CdZnS$_2$ in F-43m by Stillinger-Weber (force field) -> unit cell volume 1419 Å³, number of atoms in the cell 64